Ru3In on amorphous ZrO2 by DFT (r2SCAN) (remark: a learned potential made the glass; this method failed a lab check: effective work function on HfO₂) -> effective work function 4.213 eV